Q: What does DFT (r2SCAN) give for ordered Hf0.5Zr0.5GeAs (P4mm)?
A: The hull distance is 64 meV per atom, the cohesive energy (E_coh) is 5.02 eV/atom, the DOS at EF is 0.31 per eV per atom, the unrenormalized Sommerfeld coefficient γ0 is 2.19 mJ/(mol K²), the D_calc is 8.36 g/cm3 and the formation energy E_f calculated with spin–orbit coupling (SOC) is -0.765 eV/atom.

Task: estimate the DFT (r2SCAN) result for Sr12Pd5In (Immm).
Answer: hull distance 57 meV per atom, cohesive energy (E_coh) 2.88 eV/atom, DOS at EF 0.74 per eV per atom, unrenormalized Sommerfeld coefficient γ0 31.1 mJ/(mol K²) and D_calc 4.48 g/cm3

Task: estimate the DFT (r2SCAN) result for Sr2Zn3In5 (Ibam).
Answer: hull distance 23 meV per atom, cohesive energy (E_coh) 2.40 eV/atom, DOS at EF 0.32 per eV per atom, unrenormalized Sommerfeld coefficient γ0 7.4 mJ/(mol K²) and D_calc 6.32 g/cm3

Task: estimate the DFT (r2SCAN) result for MgNi3Si6 (R-3m).
Answer: hull distance 0.0 meV per atom, cohesive energy (E_coh) 4.72 eV/atom, DOS at EF 0.21 per eV per atom, unrenormalized Sommerfeld coefficient γ0 5.0 mJ/(mol K²) and D_calc 4.33 g/cm3

Task: estimate the DFT (r2SCAN) result for Rh5Sn3 (Cmmm).
Answer: hull distance 1 meV per atom, cohesive energy (E_coh) 5.02 eV/atom, DOS at EF 0.56 per eV per atom, unrenormalized Sommerfeld coefficient γ0 10.64 mJ/(mol K²), D_calc 11.32 g/cm3 and formation energy E_f calculated with spin–orbit coupling (SOC) -0.396 eV/atom

Q: What does r2SCAN+rVV10 give for BaAg2SiTe4 (I222)?
A: The hull distance is 13 meV per atom, the cohesive energy (E_coh) is 3.54 eV/atom, the DOS at EF is 0.019 per eV per atom, the unrenormalized Sommerfeld coefficient γ0 is 0.40 mJ/(mol K²), the D_calc is 5.88 g/cm3 and the formation energy E_f calculated with spin–orbit coupling (SOC) is -0.606 eV/atom.

Q: What does DFT (r2SCAN) give for LaAm3N4 (Cmmm)?
A: The hull distance is 25 meV per atom, the cohesive energy (E_coh) is 5.08 eV/atom, the DOS at EF is 0.58 per eV per atom, the unrenormalized Sommerfeld coefficient γ0 is 10.96 mJ/(mol K²), the D_calc is 11.78 g/cm3 and the formation energy E_f calculated with spin–orbit coupling (SOC) is -1.413 eV/atom.

Task: estimate the DFT (r2SCAN) result for Ni3Rh3Ga (R-3).
Answer: hull distance 95 meV per atom, cohesive energy (E_coh) 4.87 eV/atom, DOS at EF 0.96 per eV per atom, unrenormalized Sommerfeld coefficient γ0 15.82 mJ/(mol K²) and D_calc 10.5 g/cm3

Q: What does DFT (r2SCAN) give for Zr2CrNi9 (P4/mmm)?
A: The hull distance is 61 meV per atom, the cohesive energy (E_coh) is 4.97 eV/atom, the DOS at EF is 0.66 per eV per atom, the unrenormalized Sommerfeld coefficient γ0 is 18.7 mJ/(mol K²) and the D_calc is 8.63 g/cm3.

Task: estimate the DFT (r2SCAN) result for V5CrGe2 (P-4m2).
Answer: hull distance 8 meV per atom, cohesive energy (E_coh) 4.66 eV/atom, DOS at EF 0.96 per eV per atom, unrenormalized Sommerfeld coefficient γ0 18.16 mJ/(mol K²) and D_calc 7.16 g/cm3

Q: What does DFT (r2SCAN) give for PrRu3B2 (P6/mmm)?
A: The hull distance is 52 meV per atom, the DOS at EF is 0.61 per eV per atom, the unrenormalized Sommerfeld coefficient γ0 is 8.58 mJ/(mol K²) and the D_calc is 9.54 g/cm3.

Task: estimate the DFT (r2SCAN) result for ZrCuGa (Imm2).
Answer: hull distance 7 meV per atom, cohesive energy (E_coh) 4.65 eV/atom, DOS at EF 0.54 per eV per atom, unrenormalized Sommerfeld coefficient γ0 3.84 mJ/(mol K²) and D_calc 7.59 g/cm3

Q: What does r2SCAN+rVV10 give for La4Se3 (R-3m)?
A: The hull distance is 74 meV per atom, the cohesive energy (E_coh) is 5.45 eV/atom, the DOS at EF is 0.53 per eV per atom, the unrenormalized Sommerfeld coefficient γ0 is 8.68 mJ/(mol K²) and the D_calc is 6.07 g/cm3.

Q: What does r2SCAN+rVV10 give for Y3AsTe2 (P-3m1)?
A: The hull distance is 30 meV per atom, the cohesive energy (E_coh) is 5.20 eV/atom, the DOS at EF is 0.43 per eV per atom, the unrenormalized Sommerfeld coefficient γ0 is 6.00 mJ/(mol K²), the D_calc is 6.03 g/cm3 and the formation energy E_f calculated with spin–orbit coupling (SOC) is -1.682 eV/atom.

Task: estimate the DFT (r2SCAN) result for PtAu2 (I4/mmm).
Answer: hull distance 31 meV per atom, cohesive energy (E_coh) 4.14 eV/atom, DOS at EF 0.40 per eV per atom, unrenormalized Sommerfeld coefficient γ0 2.82 mJ/(mol K²), D_calc 19.53 g/cm3 and formation energy E_f calculated with spin–orbit coupling (SOC) 0.029 eV/atom

Task: estimate the DFT (r2SCAN) result for MnNiZn (Imm2).
Answer: hull distance 16 meV per atom, cohesive energy (E_coh) 3.34 eV/atom, DOS at EF 0.33 per eV per atom, unrenormalized Sommerfeld coefficient γ0 2.31 mJ/(mol K²) and D_calc 7.82 g/cm3

Q: What does DFT (r2SCAN) give for Pd2PtB (Pmmn)?
A: The hull distance is 22 meV per atom, the cohesive energy (E_coh) is 5.26 eV/atom, the DOS at EF is 0.36 per eV per atom, the unrenormalized Sommerfeld coefficient γ0 is 3.40 mJ/(mol K²), the D_calc is 13.1 g/cm3 and the formation energy E_f calculated with spin–orbit coupling (SOC) is -0.229 eV/atom.

Task: estimate the DFT (r2SCAN) result for Sc2CoAuC (P4/mmm).
Answer: hull distance 0.0 meV per atom, cohesive energy (E_coh) 5.39 eV/atom, DOS at EF 0.41 per eV per atom, unrenormalized Sommerfeld coefficient γ0 4.80 mJ/(mol K²), D_calc 7.76 g/cm3 and formation energy E_f calculated with spin–orbit coupling (SOC) -0.632 eV/atom

Task: estimate the DFT (r2SCAN) result for Sc3IrIn3Ge2 (P-62m).
Answer: hull distance 42 meV per atom, cohesive energy (E_coh) 4.47 eV/atom, DOS at EF 0.28 per eV per atom, unrenormalized Sommerfeld coefficient γ0 5.85 mJ/(mol K²), D_calc 7.55 g/cm3 and formation energy E_f calculated with spin–orbit coupling (SOC) -0.678 eV/atom

Q: What does DFT (r2SCAN) give for ordered PdIn0.2Al0.8 (P4/mmm)?
A: The hull distance is 25 meV per atom, the cohesive energy (E_coh) is 4.56 eV/atom, the DOS at EF is 0.29 per eV per atom, the unrenormalized Sommerfeld coefficient γ0 is 1.38 mJ/(mol K²) and the D_calc is 8.44 g/cm3.

Task: estimate the DFT (r2SCAN) result for HfPd6Pt (P4/mmm).
Answer: hull distance 61 meV per atom, cohesive energy (E_coh) 5.05 eV/atom, DOS at EF 0.81 per eV per atom, unrenormalized Sommerfeld coefficient γ0 15.28 mJ/(mol K²), D_calc 13.62 g/cm3 and formation energy E_f calculated with spin–orbit coupling (SOC) -0.470 eV/atom

Task: estimate the DFT (r2SCAN) result for Ag6Au2Ga (C2/m).
Answer: hull distance 61 meV per atom, cohesive energy (E_coh) 3.01 eV/atom, DOS at EF 0.27 per eV per atom, unrenormalized Sommerfeld coefficient γ0 5.76 mJ/(mol K²), D_calc 11.82 g/cm3 and formation energy E_f calculated with spin–orbit coupling (SOC) -0.018 eV/atom

Q: What does DFT (r2SCAN) give for Sc7Ag2Te2 (Imm2)?
A: The hull distance is 32 meV per atom, the cohesive energy (E_coh) is 4.07 eV/atom, the DOS at EF is 0.76 per eV per atom, the unrenormalized Sommerfeld coefficient γ0 is 19.8 mJ/(mol K²), the D_calc is 5.08 g/cm3 and the formation energy E_f calculated with spin–orbit coupling (SOC) is -0.572 eV/atom.

Task: estimate the r2SCAN+rVV10 result for CuPd5Te8 (F-43m).
Answer: hull distance 47 meV per atom, cohesive energy (E_coh) 3.60 eV/atom, DOS at EF 0.60 per eV per atom, unrenormalized Sommerfeld coefficient γ0 19.7 mJ/(mol K²), D_calc 7.72 g/cm3 and formation energy E_f calculated with spin–orbit coupling (SOC) -0.281 eV/atom